First-principles data

When Ir2P [Fm-3m] is calculated with PBEsol, the unit-cell volume (Z = 4) is 170.1 Å³.

We ran r2SCAN on PtAs<sub>2</sub> [Pa-3, #205] and found that its unit-cell volume (12 atoms) is 217.0 Å³ and its volume per atom is 18.09 Å³.

We ran PET-OMat-S+D3(BJ) (machine-learned potential) on Ba<sub>4</sub>O<sub>3</sub> [P-43m, #215] and found that its unit-cell volume is 223.2 Å³ and its number of formula units Z is 1.

We ran r2SCAN on perovskite NaWO<sub>3</sub> and found that its unit-cell volume (5 atoms) is 58.25 Å³.

When Ta4Re3Ir [Pmmm] is calculated with HSE06, the unit-cell volume is 128.7 Å³ and the number of formula units Z is 1.

We ran MACE-MPA-0 (machine-learned potential) on orthorhombic BaTiO<sub>3</sub> and found that its unit-cell volume is 134.9 Å³ and its number of atoms in the cell is 10.

When Y<sub>4</sub>GaS<sub>2</sub> [Cmcm, #63] is calculated with r2SCAN, the unit-cell volume is 674.5 Å³ and the number of formula units Z is 4.

When MgCd<sub>2</sub>S<sub>2</sub>Se [Imm2, #44] is calculated with r²SCAN+SOC, the unit-cell volume (12 atoms) is 306.9 Å³.

We ran PBEsol on CsSe<sub>3</sub>Cl [R3m, #160] and found that its unit-cell volume (hexagonal axes, 15 atoms) is 627.7 Å³.

We ran HSE06 on Rb4LiAgO4 [C2/m] and found that its unit-cell volume (20 atoms) is 359.8 Å³ and its volume per atom is 17.99 Å³.

When (H<sub>3</sub>O)<sub>2</sub>NaAl<sub>3</sub>F<sub>12</sub> [Pmna, #53] is calculated with r²SCAN+rVV10, the unit-cell volume (48 atoms) is 493.4 Å³.

When Mg2Sc2MoWO8 [C2/m] is calculated with PBEsol (remark: not the ground state), the unit-cell volume (28 atoms) is 318.2 Å³.

We ran PBEsol on Ba<sub>4</sub>N<sub>2</sub>HBr [R-3m, #166] and found that its unit-cell volume (hexagonal axes, 24 atoms) is 613.4 Å³ and its volume per atom is 25.56 Å³.

When SbAlPAs [P-4m2, #115] is calculated with LDA, the unit-cell volume (8 atoms) is 202.6 Å³.

We ran HSE06+D3(BJ) on C<sub>14</sub>H<sub>8</sub>Se<sub>2</sub> [P2<sub>1</sub>/c, #14] and found that its unit-cell volume (48 atoms) is 548.8 Å³.

We ran r2SCAN on Ba<sub>2</sub>B<sub>2</sub>O<sub>5</sub> [P2<sub>1</sub>/c, #14] and found that its unit-cell volume (36 atoms) is 571.0 Å³ and its volume per atom is 15.86 Å³.